DFT results

Calculations on Sc2Te3 (space group Fddd) with r²SCAN+rVV10 yield a S_vib(50 K) of 28.0 J/(mol K), a S_vib(100 K) of 77.5 J/(mol K), a S_vib(200 K) of 150.0 J/(mol K), a S_vib(298 K) of 197.0 J/(mol K), a S_vib(600 K) of 282.0 J/(mol K) and a S_vib(1000 K) of 345.5 J/(mol K).